Computed values

With r²SCAN, we obtain for Pd$_2$SnSb [P-6m2] a cell volume (Z = 1) of 81.20 Å³. With GGA-PBEsol, we obtain for TaPd2Au [Fmmm] a cell volume (16 atoms) of 248.2 Å³. Calculations on Ta$_2$In$_3$ [P4/m] with PET-OMat-S (machine-learned potential) yield a cell volume (Z = 2) of 204.3 Å³. With PET-OMat-S (machine-learned potential), we obtain for K2FeO4 [Cmcm] a cell volume of 522.6 Å³ and a number of atoms in the cell of 28. Calculations on TaNi$_2$P$_2$ [P-3m1] with GGA-PBEsol yield a cell volume of 66.20 Å³, a number of atoms in the cell of 5 and a volume per atom of 13.24 Å³. With GFN1-xTB (tight binding), we obtain for V$_3$NbN$_4$ [I4/mmm] a cell volume of 126.7 Å³, a number of formula units Z of 2 and a volume per atom of 7.921 Å³. Calculations on tetragonal rutile tin(IV) oxide with r²SCAN yield a cell volume (6 atoms) of 72.87 Å³. Calculations on BaHfN$_2$ [P4/nmm] with LDA yield a cell volume (Z = 2) of 137.5 Å³. Calculations on Sn$_9$Bi$_6$OSe$_2$ [Cm] with r²SCAN yield a cell volume of 1128 Å³, a number of atoms in the cell of 36 and a volume per atom of 31.32 Å³. With PET-OMat-S (machine-learned potential), we obtain for Tb2O3 [P-3m1] a cell volume of 69.97 Å³ and a number of formula units Z of 1. Calculations on BaRh$_2$P$_2$ [I4/mmm] with r²SCAN yield a cell volume of 198.4 Å³ and a number of atoms in the cell of 10. Calculations on NbCo$_3$Te$_4$ [P-43m] with SG4 yield a cell volume of 170.2 Å³ and a number of atoms in the cell of 8. With r²SCAN, we obtain for CaIr$_3$P$_2$ [Imma] a cell volume of 381.6 Å³ and a number of atoms in the cell of 24. With HSE06, we obtain for Zn$_3$FeSe$_3$S [Pmm2] a cell volume of 180.2 Å³ and a number of formula units Z of 1. With PET-MAD-S 1.6 (machine-learned potential), we obtain for stannite AZTS a cell volume of 367.2 Å³ and a number of atoms in the cell of 16. Calculations on diamond-cubic germanium [Fd-3m] with RPBE yield a cell volume of 196.6 Å³ and a number of atoms in the cell of 8. With LDA, we obtain for K$_2$HfH$_6$ [P-62m] a cell volume of 105.3 Å³, a number of formula units Z of 1 and a volume per atom of 11.70 Å³. Calculations on CaTiSiO5 [C2/c] with PBE0 yield a cell volume (32 atoms) of 368.0 Å³. With r²SCAN, we obtain for V3CoGaN [P213] a cell volume of 268.8 Å³ and a number of formula units Z of 4. With r²SCAN, we obtain for MoNi$_8$ [I4/mmm] a cell volume (18 atoms) of 196.7 Å³. Calculations on HfPt15In2Sn2 [P4/mmm] with r²SCAN yield a cell volume (Z = 1) of 324.0 Å³ and a volume per atom of 16.20 Å³. Calculations on CsCl-type TiOs with revTPSS yield a cell volume (Z = 1) of 28.84 Å³ and a volume per atom of 14.42 Å³. Calculations on BaSrCu3O5 [Amm2] with LDA yield a cell volume (20 atoms) of 269.9 Å³ and a volume per atom of 13.50 Å³. Calculations on La$_{16}$C [P3m1] with r2SCAN+rVV10 yield a cell volume of 606.6 Å³ and a number of formula units Z of 1.